First-principles data

When Rb₂CuMoSe₄ (Fddd) is calculated with r²SCAN+rVV10, the largest local spin moment inside an integration sphere is 0.63 μ_B.